DFT results

With r²SCAN+rVV10, we obtain for amorphous Zr77Y23 oxide (remark: a learned potential made the glass) a ρ of 5.35 g cm⁻³.
With GGA-PBEsol, we obtain for Ta4Co7Rh [P-1] a mass density of 13.53 g cm⁻³, an average nearest-neighbor distance ⟨dNN⟩ of 2.512 angstrom, a unit-cell edge length a of 4.447 angstrom, a length of lattice vector b of 6.039 angstrom, a unit-cell edge length c of 6.381 angstrom and an average distance between Rh and its 12 nearest neighbours of 2.619 angstrom.
With r²SCAN, we obtain for Sr2AuBi [Fm-3m] a mass density of 7.622 g cm⁻³, an average nearest-neighbor distance ⟨dNN⟩ of 3.452 angstrom, a unit-cell edge length a of 7.971 angstrom and a mean bond length between the Bi site and its 8 nearest neighbours of 3.452 angstrom.
With r²SCAN+rVV10, we obtain for amorphous 57.3In2O3-29.1ZrO2-13.7Al2O3 (mol%) (remark: a learned potential made the glass) a ρ of 6.069 g cm⁻³, a Young's modulus of 113.981 GPa, an avg. CN of cations of 5.554, an average bond length of 2.108 angstrom and a formation energy of -2.338 eV per atom.